We ran GGA-PBEsol on GaAlNP (space group P3m1) and found that its volume of the conventional unit cell is 121.8 Å³ and its number of atoms in the cell is 8. We ran HSE on Cd₄S₂SeTe (space group I4̄2m, #121) and found that its unit-cell volume is 457.4 Å³ and its number of formula units Z is 2. We ran GGA-PBEsol on AlMo (space group Cmmm, #65) and found that its unit cell volume (4 atoms) is 59.92 Å³. We ran GGA-PBEsol on ordered Ga₀.₅Al₀.₅As₀.₂₅Sb₀.₇₅ (space group Cm, #8) and found that its cell volume V (16 atoms) is 439.8 Å³ and its volume per atom is 27.49 Å³. We ran HSE on Ag₂Pd₆S (space group Cmmm, #65) and found that its unit cell volume (Z = 2) is 282.1 Å³. When Bi2MnScO6 (space group P-1) is calculated with r²SCAN, the cell volume V is 251.4 Å³ and the number of atoms in the cell is 20. We ran WC on cubic BaO₃Ti and found that its cell volume V (Z = 1) is 63.16 Å³. We ran r²SCAN on CuNiTi (space group I4mm, #107) and found that its cell volume (6 atoms) is 75.72 Å³. We ran r²SCAN on Pd₃Sn₄ (space group R3̄m, #166) and found that its volume of the conventional unit cell (hexagonal axes, 21 atoms) is 445.2 Å³. When chalcopyrite As₂GeZn is calculated with AM05, the conventional cell volume is 359.2 Å³ and the number of atoms in the cell is 16. When LiNaO₆V₂ (space group R3, #146) is calculated with r²SCAN, the cell volume (hexagonal axes) is 306.0 Å³ and the number of formula units Z is 3. When RhRuZnZr (space group Pmmm, #47) is calculated with SevenNet-l3i5 (machine-learned potential), the unit cell volume (Z = 1) is 63.36 Å³.